Sb2TeSe2 [R3m]
functional: the study of doping limits (r²SCAN+rVV10, against HSE06's band edges)
n-type pinning energy below the CBM: 0.21 eV
p-type doping limit relative to the valence band maximum: -0.25 eV
higher of the two doping limits, each measured into the gap from its band edge: 0.21 eV

germanium disulfide [P4<sub>2</sub>/nmc, No. 137], Ge vacancy defect
functional: r²SCAN+rVV10 with HSE06 band edges
zero-phonon transition energy for hole capture by the q = -1 defect: 1.41 eV
ΔE<sub>b</sub> (classical, nonradiative hole capture, q = -1): 0.03 eV

Hf<sub>2</sub>V<sub>2</sub>O<sub>8</sub>(SO<sub>4</sub>) [Cc, No. 9]
functional: r²SCAN shifted to the HSE06 gap
lowest photon energy with direct absorption coefficient α<sub>dir</sub> ≥ 1 μm⁻¹: 4.80 eV
computed energy difference ΔE (absorption onset minus band gap): 0.21 eV
lowest photon energy with direct absorption coefficient α<sub>dir</sub> ≥ 10 μm⁻¹: 4.96 eV
α<sub>dir</sub>(589 nm): 0.00 per μm
maximum theoretical PV efficiency for a 0.5-micrometer-thick absorber (direct absorption only): 0.0 %

amorphous Sb59Sn6Se35
functional: r²SCAN+rVV10
remark: a learned potential made the glass
constant-volume specific heat (harmonic approximation, 500 K): 0.232 J/g·K
constant-volume specific heat (harmonic approximation, 600 K): 0.232 J/g·K